DFT (PBE) predicts that RuCo2 (Fm-3m) has a volume of the unit cell of 169.8 Å³ and a number of atoms in the cell of 12.